DFT results

Within r²SCAN, melilite-type ZnSr2Ge2O7 is found to have a magnitude of C_Q(Zn) of 6.20 MHz, a highest nuclear quadrupole resonance frequency of zinc of 1.86 MHz, a principal component of the electric field gradient at the germanium site of 9.28 ×10²¹ V/m², an asymmetry parameter η of the Ge EFG tensor of 0.81, a magnitude of C_Q(Ge) of 44.0 MHz and a highest nuclear quadrupole resonance frequency of germanium of 6.93 MHz.
Within r²SCAN, tetragonal GaNbIr2 (space group I4/mmm, No. 139) (remark: metallic, and in good metals electrons carry most of the heat) is found to have a Pugh ratio (K/G) of 2.98, a longitudinal sound velocity v_L of 5.04 km s⁻¹, a transverse acoustic velocity of 2.43 km s⁻¹, an average acoustic velocity of 2.73 km s⁻¹, a Debye temp. of 329 K and a κ_L,min of 0.90 W/(m·K).
Within r²SCAN+rVV10, the cubic GaSb (110)/tetragonal ZnF2 (110) interface is found to have an ideal work of separation (W_sep) of 0.340 J m-2, a shortest film–substrate distance of 2.00 Å and a dipole-induced potential shift at the interface of -0.749 eV.
Holes in the valence band of triclinic Na2Cd3P4O14 (space group P-1, No. 2) was studied in r²SCAN + spin-orbit coupling (remark: The holes are so heavy that they may hop rather than move in bands, which the calculation assumes), where its S at carrier concentration 1e+18 cm⁻³ and T = 600 K equals 786 μV/K, its S at carrier concentration 1e+19 cm⁻³ and T = 600 K equals 588 μV/K, its S at carrier concentration 1e+20 cm⁻³ and T = 600 K equals 390 μV/K and its S at carrier concentration 1e+21 cm⁻³ and T = 600 K equals 194 μV/K.
Within r²SCAN, hexagonal RuTa3Ti2 (space group P6_3/mmc, No. 194) is found to have a magnitude of C_Q(Ta) of 645 MHz, a highest nuclear quadrupole resonance frequency of tantalum of 138 MHz, a principal component of the electric field gradient at the ruthenium site of 5.03 ×10²¹ V/m², an asymmetry parameter η of the Ru EFG tensor of 0.00, a magnitude of C_Q(Ru) of 56.0 MHz and a highest nuclear quadrupole resonance frequency of ruthenium of 16.8 MHz.
tetragonal Ni2EuAs2 (space group P4/nmm, No. 129) was studied in r²SCAN, where its bulk modulus equals 112 GPa.
Within r²SCAN, the (0001) surface of RhPt3Pd3 (space group R-3) (9.0 Å film) is found to have a density of states within about 0.2 eV of the Fermi energy of 1.941 states/eV per atom.
orthorhombic ZnNi3La2 (space group Fmmm, No. 69) was studied in r²SCAN, where its principal component of the electric field gradient at the zinc site equals 6.95 ×10²¹ V/m², its asymmetry parameter η of the Zn EFG tensor equals 0.03, its magnitude of C_Q(Zn) equals 20.5 MHz and its highest nuclear quadrupole resonance frequency of zinc equals 6.15 MHz.
Within PBEsol, rhombohedral IrO3 (iridium trioxide) (space group R-3c, No. 167) is found to have a computed bandgap energy of 0.00 eV.
K2Cd2OSe2 (space group C2/m) (-1.5% biaxial strain in the (010) plane) was studied in evGW@r²SCAN, where its computed bandgap energy equals 2.97 eV.
Within HSE06, monoclinic MgCaAsO4F (space group C2/c, No. 15) (4 GPa) is found to have a computed bandgap energy of 6.55 eV.
tetragonal BiAl3Pd12 (space group P4/mmm, No. 123) was studied in r²SCAN, where its Re(ε) at 633 nm equals -5.8 and its imaginary dielectric function ε_2(633 nm) equals 30.
A F atom occupying a Se lattice site in hexagonal MoW2Se2S4 (space group P-6m2, No. 187) was studied in r²SCAN+rVV10 with HSE06 band edges (remark: further charges may be stable), where its transition level ε(+/0) measured from the VBM equals 1.05 eV and its transition level ε(+/0) measured down from the CBM equals 0.43 eV.
Within revTPSS, cubic cobalt diselenide is found to have a ΔE_f of -0.30 eV/atom. Experimentally, it has a formation enthalpy of -92.5 kJ/mol (298.15 K, from cell measurements at 343 to 431 K, electrochemical cell).
A Bi atom occupying a Ge lattice site in tetragonal Ni9Ge2As (space group P4/mmm, No. 123) (1 of 8 replaced) was studied in r²SCAN, where its ΔE_sub equals 2.32 eV.
orthorhombic AlBiSr2S5 (space group Cmc2_1, No. 36) was studied in HSE06, where its electronic dielectric constant equals 5.73, its RI equals 2.39, its birefringence equals 0.203, its reflectivity below the band gap equals 0.169 and its optical polarizability equals 32.4 Å³ per formula unit.